Simulation summary

According to MACE-MPA-0 (machine-learned potential), KMnVF6 (space group P312) has a volume of the unit cell of 157.4 Å³ and a number of atoms in the cell of 9.
According to GGA-PBE, VWO5 (space group Amm2, No. 38) has a volume of the unit cell of 178.5 Å³ and a number of atoms in the cell of 14.
At the GGA-PBEsol level, V3B2 (space group P4/mbm, No. 127) shows a volume of the unit cell of 96.19 Å³, a number of formula units Z of 2 and a volume per atom of 9.619 Å³.
At the MACE-MPA-0 (machine-learned potential) level, Hf4Ag3AuCu16 (space group P-43m) shows a volume of the unit cell of 338.1 Å³ and a number of atoms in the cell of 24.
According to r2SCAN+rVV10, Cs3Sb2Cl9 (space group R3m, No. 160) has a volume of the unit cell (hexagonal axes, 42 atoms) of 1320 Å³.
According to SevenNet-0+D3(BJ) (machine-learned potential), BaMgPO4F (space group C2/c) has a volume of the unit cell of 432.0 Å³ and a number of formula units Z of 4.
At the SCAN+rVV10 level, Sr2CaMgCl8 (space group Immm, No. 71) shows a volume of the unit cell of 685.6 Å³ and a number of atoms in the cell of 24.
At the r²SCAN level, Y3Pd5Si (space group Imma) shows a volume of the unit cell of 684.4 Å³, a number of formula units Z of 4 and a volume per atom of 19.01 Å³.
At the GGA-PBE level, Zr4Co7Ge6 (space group Im-3m) shows a volume of the unit cell of 489.9 Å³ and a number of atoms in the cell of 34.
According to r2SCAN+rVV10, Ca4NAsTe (space group Cmcm, No. 63) has a volume of the unit cell of 681.5 Å³, a number of formula units Z of 4 and a volume per atom of 24.34 Å³.
At the r2SCAN+U+rVV10 level, NaAg2MnBr6 (space group R3) shows a volume of the unit cell (hexagonal axes, 30 atoms) of 794.1 Å³.
At the MACE-MPA-0 (machine-learned potential) level, Lu2HgCd (space group I4/mmm) shows a volume of the unit cell of 195.7 Å³ and a number of atoms in the cell of 8.
At the r²SCAN level, hexagonal TiB2 shows a volume of the unit cell of 25.62 Å³, a number of atoms in the cell of 3 and a volume per atom of 8.540 Å³.
According to GFN1-xTB (tight binding), SnSi2 (space group I4/mmm, No. 139) has a volume of the unit cell (6 atoms) of 100.4 Å³.
At the r²SCAN level, Pb2Tb2O7 (space group Fd-3m, No. 227) shows a volume of the unit cell (Z = 8) of 1219 Å³.
At the r2SCAN+rVV10 level, Cs2EuBr4 (space group I4/mmm, No. 139) shows a volume of the unit cell (Z = 2) of 608.7 Å³.
At the r2SCAN+rVV10 level, BaOsCl6 (space group P-1, No. 2) shows a volume of the unit cell of 210.2 Å³ and a number of formula units Z of 1.
According to MACE-MPA-0 (machine-learned potential), ordered Cd0.5Hg0.5Se0.75Te0.25 (space group Pm, No. 6) has a volume of the unit cell (8 atoms) of 257.2 Å³ and a volume per atom of 32.16 Å³.
According to LDA, YB2C2 (space group P4/mbm) has a volume of the unit cell of 96.99 Å³ and a number of atoms in the cell of 10.
At the GGA-PBE level, Bi5SbAs6 (space group Cm, No. 8) shows a volume of the unit cell (Z = 2) of 697.8 Å³.
According to r2SCAN+rVV10, Na4VSe4 (space group P4_2/nmc, No. 137) has a volume of the unit cell (Z = 2) of 447.8 Å³.
According to r2SCANh, ZnSO4·7H2O (space group P212121) has a volume of the unit cell (108 atoms) of 948.2 Å³.
According to r²SCAN, K3CuSnSi3 (space group Pmn21) has a volume of the unit cell of 486.7 Å³ and a number of formula units Z of 2.
According to r2SCAN+rVV10, CuNbF6 (space group R-3) has a volume of the unit cell (hexagonal axes) of 311.3 Å³ and a number of atoms in the cell of 24.